DFT results

Task: estimate the r²SCAN result for Sr3Ni4P4 [Immm].
Answer: color coordinate L* 69, CIE a* 2, CIELAB yellow-blue coordinate b* 3 and chroma C* 3

Task: estimate the r²SCAN+rVV10 with independent particles and HSE06's gap, where absorption reaches 1 per μm result for Bi3CsSe5 [Pnma, No. 62] (geometry: r2SCAN-rVV10) (remark: by direct transitions alone, 0.16 eV above the indirect gap).
Answer: theoretical optical band gap 1.64 eV

Q: What does r²SCAN+U give for CeCo3F12Na2 [R-3m, No. 166]?
A: The volume per atom is 15.9 A^3/atom.

Q: What does r²SCAN+U give for CrF6Li2Tl [C2/c, No. 15]?
A: The volume per atom is 13.0 A^3/atom.

Task: estimate the r²SCAN result for Hf4SiC2 [Cmcm].
Answer: electron occupation of the 5d subshell per hafnium atom 3.0, DOS-weighted average of E − E_F over occupied Hf 5d states -2.85 eV, electron occupation of the 3p subshell per silicon atom 3.0, DOS-weighted average of E − E_F over occupied Si 3p states -3.06 eV, electron occupation of the 2p subshell per carbon atom 3.3 and DOS-weighted average of E − E_F over occupied C 2p states -3.31 eV

Measurements on CrOCl (Pmmn) find a band gap of 2.8 eV.
Task: estimate the TASK result for chromium(III) oxychloride [Pmmn, No. 59] (cell and atomic positions from r²SCAN+U+rVV10).
Answer: theoretical band gap 1.03 eV

Q: What does r²SCAN + spin-orbit coupling give for electrons in the conduction band of O7STe2 [Pmn21, No. 31]?
A: The absolute Seebeck coefficient S(T = 900 K) at doping level N = 1e+18 cm⁻³ is -778 μV K⁻¹, the absolute Seebeck coefficient S(T = 900 K) at doping level N = 1e+19 cm⁻³ is -580 μV K⁻¹, the absolute Seebeck coefficient S(T = 900 K) at doping level N = 1e+20 cm⁻³ is -382 μV K⁻¹ and the absolute Seebeck coefficient S(T = 900 K) at doping level N = 1e+21 cm⁻³ is -185 μV K⁻¹.

Task: estimate the r²SCAN+rVV10 shifted to the HSE06 gap result for As2Na8Se [C2/m, No. 12].
Answer: n_∞ 2.55, high-frequency relative permittivity 6.48, refractive index at 589 nm 2.82, long-wavelength Δn 0.079, optical anisotropy Δn (589 nm) 0.255 and direct optical absorption onset E_onset at 1 μm⁻¹ 1.10 eV

Q: What does MACE-MPA-0 (machine-learned potential) give for Cd3S2Te2Zn [Pm, No. 6]?
A: The modulus of rigidity (Hill average) is 15.57 GPa, the Hill Young's modulus E_H is 41.74 GPa, the Hill-averaged Poisson ratio is 0.340, the polycrystalline longitudinal sound velocity is 3.561 km/s, the isotropic aggregate V_S is 1.753 km/s and the θ_D from elastic constants is 189.5 K.

Task: estimate the r²SCAN+U+rVV10 result for serpentine Ge2H4Ni3O9 [P31m, No. 157].
Answer: E_exfol 42.2 meV/Å²

Task: estimate the r²SCAN+U result for F6SnVZn [P-31c, No. 163].
Answer: volume per atom 14.3 A^3/atom

Q: What does r²SCAN give for AuLaN [P4/nmm, No. 129]?
A: The width of the photon-energy range with hyperbolic dispersion is 0.00 eV and the average interband contribution to Im(ε) in the 800–2500 nm range is 2.6.

Q: What does r²SCAN+rVV10 give for Ag5MnCl12 [C2/m]?
A: The spin polarization at the Fermi level is -72 %.

Task: estimate the r²SCAN result for Ag2B2Pt5Zn [P4/mbm, No. 127].
Answer: resistivity–mean free path product along the worst axis 22.7 ×10⁻¹⁶ Ω m²

Task: estimate the r²SCAN+rVV10 result for Nb2PdS2Se4 [C2/m, No. 12].
Answer: unscreened Drude plasma energy 2.07 eV, smallest principal Drude plasma energy ħω_p 0.46 eV, lowest plasmon energy ħω_pl 20.66 eV, solar absorptance of an opaque sample 62 %, fraction of daylight transmitted by a 10-nm-thick film 38 % and width of the photon-energy range with hyperbolic dispersion 0.06 eV

Task: estimate the HISS+SOC result for an atomically thin sheet of Nb2S4Se2W [Cm, No. 8] (1 ML).
Answer: theoretical band gap 0.00 eV

Q: What does r²SCAN+rVV10 give for Cl6Na2V [P-3, No. 147]?
A: The crystal density is 2.36 g cm⁻³, the decomposition energy (negative if stable) is 31 meV per atom and the E_coh is 3.42 eV atom⁻¹.

Q: What does r²SCAN give for CaInSc [P63/mmc, No. 194]?
A: The σ_abs/V for a small spherical nanoparticle in water at λ = 400–700 nm is 23 μm²/μm³ and the σ_abs/V for a small spherical nanoparticle in water at λ = 700–1350 nm is 4.3 μm²/μm³.

Q: What does r²SCAN+rVV10 give for CaLa2Te4 [I-42d, No. 122]?
A: The tellurium 5p band centre (filled states only, valence band top at zero) is -1.99 eV.

Task: estimate the r²SCAN result for GeSi5Y4 [C2/m, No. 12] (ε = +1% along [001], all other strain components zero).
Answer: density of electronic states g(E) within roughly 0.2 eV on either side of the Fermi level 0.261 states/eV per atom, energy difference ΔE with respect to the unstrained lattice 0.858 meV per atom and uniaxial stress σ (positive in tension) 1.247 GPa

Q: What does LDA give for Ge2H8N2 [P21/c, No. 14] (2 GPa)?
A: The electron band mass is 0.58 mₑ.

Task: estimate the GGA-PBEsol result for Ba2LuO6Pd [Fm-3m, No. 225].
Answer: bulk elastic modulus 147 GPa

Task: estimate the HSE result for AgTeO4 [Cccm].
Answer: maximum magnitude of the atomic-sphere moment μ(Ag) 0.48 μB

Task: estimate the r²SCAN result for GaPt9Sc2 [P4/mmm, No. 123].
Answer: ΔE_f -0.90 eV atom⁻¹